DFT results

r2SCAN with HSE06 band edges run on ZnCdS2 [Pmc21, No. 26], substitutional Li impurity at the Zn site (Li(Zn)), in the growth that favours it most finished: formation energy E_f of the defect with charge +1 for a Fermi level at the top of the valence band = 1.25 eV, formation energy E_f of the defect with charge 0 for a Fermi level at the top of the valence band = 1.29 eV, formation energy E_f of the defect with charge -1 for a Fermi level at the top of the valence band = 1.42 eV
r2SCAN meta-GGA run on AgSb3S6 [P21/m, No. 11] finished: theoretical E_gap with SO coupling = 0.00 eV
r2SCAN meta-GGA run on Zr3GeO8 [I-42m, No. 121] (remark: signs depend on the cell's orientation) finished: electronic part of the linear electro-optic coefficient r41 = -0.69 pm/V, electronic part of the linear electro-optic coefficient r63 = -0.64 pm/V
HSE06 + SOC run on Si0.75Ge0.25/Si0.8125Ge0.1875 on Si(001) finished: conduction-band offset (Si0.8125Ge0.1875 minus Si0.75Ge0.25) = -0.0219 eV, valence-band offset (Si0.75Ge0.25 minus Si0.8125Ge0.1875) = 0.0669 eV, theoretical band gap of Si0.75Ge0.25 = 0.935 eV, theoretical band gap of Si0.8125Ge0.1875 = 0.980 eV
r2SCAN meta-GGA run on ZnScSb2 [Cm, No. 8] finished: DOS at the Fermi level = 0.41 per eV per atom
r2SCAN meta-GGA run on MnKO4 [Pnma, No. 62] finished: per-atom electron population of the occupied K(3p) states = 6.0, potassium 3p band centre (filled states only, valence band top at zero) = -10.51 eV, per-atom electron population of the occupied Mn(3d) states = 4.7, manganese 3d band centre (filled states only, valence band top at zero) = -4.13 eV, per-atom electron population of the occupied O(2p) states = 4.6, oxygen 2p band centre (filled states only, valence band top at zero) = -1.93 eV
HSE06 hybrid DFT run on RuV2 [P-3m1, No. 164], (11-20) slab, 10.3 Å film finished: theoretical energy band gap = 0.00 eV
r2SCAN+U run on kieserite-type NiSeO4·H2O, at 300 K finished: single-grain lattice thermal conductivity κ_l (a axis, 100 nm grain) = 3.9 W/(m K), grain-interior phonon thermal conductivity parallel to b at 100 nm grain size = 3.4 W/(m K), κ_L along c in a single 100 nm grain = 2.3 W/(m K)